crystal & symmetry & method & reflectance (450 nm) [%] & reflectance (550 nm) [%] & reflectance (633 nm) [%] & reflectance (650 nm) [%] \\
\hline
monoclinic Tl4TeSe4 & C2/m & r²SCAN+rVV10 & 59 & 54 & 53 & 53 \\
orthorhombic In3Pd2Sr & Cmcm & r2SCAN & 54 & 55 & 59 & 58 \\
tetragonal CoLa2CaSr & P4/mmm & r2SCAN & 55 & 54 & 52 & 53 \\
orthorhombic Ag2Tl2F7 & Cmmm & r2SCAN & 5 & 9 & 12 & 12 \\
Y2FePtC & P4/mmm & r2SCAN & 45 & 47 & 49 & 49 \\
monoclinic Pd8SbSe2 & C2/m & r2SCAN & 50 & 55 & 60 & 61 \\
tetragonal InPd7 & I4/mmm & r2SCAN & 61 & 64 & 68 & 69 \\
tetragonal Bi2AgSr & P4/nmm & r²SCAN+rVV10 & 29 & 28 & 62 & 64 \\
Ti2NbV2B6 & Cmmm & r2SCAN & 47 & 51 & 53 & 53 \\
tetragonal ZnRhNiZr & I-4m2 & r2SCAN & 52 & 49 & 50 & 51 \\
trigonal AuLaAs & P3m1 & r2SCAN & 39 & 45 & 47 & 46 \\
Ca2Ir12P7 & P-3 & r2SCAN & 48 & 47 & 47 & 47 \\
tetragonal In3AuMg4 & P4/mmm & r2SCAN & 76 & 86 & 84 & 84 \\
orthorhombic Rh3Zr2Hf3 & Immm & r2SCAN & 46 & 57 & 63 & 63 \\
orthorhombic TaSe5 & Cmcm & r²SCAN+rVV10 & 31 & 36 & 43 & 44 \\
tetragonal Cu2Rh4Y2B & I4/mmm & r2SCAN & 54 & 51 & 52 & 54 \\
ScRh6Sb4 & P-6m2 & r2SCAN & 46 & 49 & 51 & 52 \\
tetragonal Ga2Sc2Y & P4/mbm & r2SCAN & 45 & 49 & 55 & 56 \\
LaY2Si4 & Immm & r2SCAN & 39 & 48 & 52 & 53 \\
orthorhombic Sn3GaSr4 & Pmm2 & r2SCAN & 44 & 46 & 42 & 41 \\
tetragonal ZnAuYCa & P4mm & r2SCAN & 40 & 47 & 59 & 62 \\
GaBi & Fm-3m & r²SCAN+rVV10 & 89 & 89 & 89 & 89 \\
orthorhombic GaZnCuTi & Pmmm & r2SCAN & 39 & 41 & 43 & 44 \\
Mo5NiRh6 & Immm & r2SCAN & 68 & 68 & 70 & 70 \\